HSE06 gives Re on Zr's site in amorphous ZrO2 (mean over sites) (remark: this method missed its lab check; a learned potential made the glass) a vertical level above valence band (charge +1 to +2) of 1.39 eV, a vertical level below conduction band (charge +1 to +2) of 3.81 eV, a vertical level above valence band (charge +1 to 0) of 4.31 eV, a vertical level below conduction band (charge +1 to 0) of 0.90 eV, a vertical level above valence band (charge 0 to +1) of 1.79 eV and a vertical level below conduction band (charge 0 to +1) of 3.41 eV. HSE06 gives N_i in Al50N50 glass (averaged over sites) (remark: this method missed its lab check in oxides; a learned potential made the glass; only 1 of 6 sites gave a value) a vertical level above valence band (charge -1 to 0) of 0.10 eV and a vertical level below conduction band (charge -1 to 0) of 3.32 eV.